hexagonal NbSe2(0001)/orthorhombic TiGe2(111)
functional: r2SCAN+rVV10
work of separation W_sep: 0.628 J m⁻²
minimum interfacial distance: 2.56 angstrom
contact potential difference (CPD): 1.31 eV